Simulation summary

Compound	Symmetry	System	Functional	Remark	Result
Ru$_{3}$Ir	P6$_{3}$/mmc, No. 194	-	DFT (r2SCAN)	-	absorption cross section per particle volume (C$_{abs}$/V) for a small sphere immersed in water, 400 to 700 nm 5.5 μm²/μm³; absorption cross section per particle volume (C$_{abs}$/V) for a small sphere immersed in water, 700 to 1350 nm 3.1 μm²/μm³
TiTaMnIr	-	(110) surface slab, roughly 9 Å in thickness, outermost Ir sites occupied by Co	DFT (PBEsol)	doubtful	largest atomic spin magnetic moment 0.392 μB